Simulation summary

According to r2SCAN with the gap of HSE06, with independent particles, Lu₂MgTiO₆ [P2₁/c] has a highest principal refractive index n_max (λ → ∞) of 2.09 and an effective single-oscillator energy of 9.2 eV.
At the r2SCAN with the gap of HSE06, with independent particles level, TaNb₂B₃O₁₂ [I4₁/amd] shows a highest principal refractive index n_max (λ → ∞) of 2.23 and an effective single-oscillator energy of 9.1 eV.